r²SCAN run on FeNi₄Zn₅ [P4/mmm, tetragonal] finished: ω_p = 4.75 eV, rms band velocity at the Fermi level = 5.48 ×10⁵ m/s, λ × ρ_0 = 12.7 ×10⁻¹⁶ Ω m², smallest principal plasma frequency = 4.73 eV, plasma frequency along the direction where it is highest = 4.77 eV, product of bulk resistivity and mean free path (ρ_0λ) along the optimal axis = 12.5 ×10⁻¹⁶ Ω m²
r²SCAN run on La₄Cu₃Zn [Pmm2, orthorhombic] finished: mean Bader basin volume V_Bader of La = 27.0 Å^3, mean Bader basin volume V_Bader of Cu = 23.0 Å^3, mean Bader basin volume V_Bader of Zn = 24.6 Å^3
r2SCAN+rVV10 run on MgSn₂Se₄ [C2, monoclinic] finished: upper bound on the polar well depth = -4.9 meV per atom, nonpolar reference energy per atom above the polar state = -4.9 meV per atom
r²SCAN run on CdVO₃F [P2₁/m, monoclinic] finished: distance between the nearest vanadium and oxygen atoms = 1.62 Å, distance between the nearest vanadium and fluorine atoms = 2.13 Å, distance between the nearest cadmium and oxygen atoms = 2.21 Å
r2SCAN+U+rVV10 run on TlBiCo2Cl8 [R-3] finished: distance between the nearest cobalt and chlorine atoms = 2.20 Å, distance between the nearest bismuth and chlorine atoms = 2.72 Å, distance between the nearest thallium and chlorine atoms = 3.55 Å
PBEsol run on B₂NP [R3m, rhombohedral], +1.5% biaxial strain in the (10-10) plane (remark: without LO-TO splitting) finished: ω_max(Γ) = 947 cm-1
r2SCAN shifted to the HSE06 gap run on Li₆ReO₆ [P1̄, triclinic] finished: n(589 nm) at 38° from the b axis = 1.17, RI at 589 nm (47° from the c axis) = 1.18, real part of the refractive index at 589 nm with the electric field 23° off the a axis = 1.67
r²SCAN run on monoclinic AlNbO4 [C2/m] finished: average Bader charge of Al = 2.60 e, average Bader charge of Nb = 2.84 e, average Bader charge of O = -1.36 e